DFT results

| Crystal | Space group | Method | Result |
|---|---|---|---|
| CaCdPd | Pnma, no. 62 | r²SCAN | V/N 22.3 Å^3/atom |
| BeCo2Ta3 | Fd-3m, no. 227 | r²SCAN | maximum on-site magnetic moment 0.98 Bohr magnetons; J_s 0.00 T; modulus of the electron spin polarization P(E_F) 0.0 %; energy gain of the FM state over the most stable alternative spin configuration -5 meV per magnetic atom |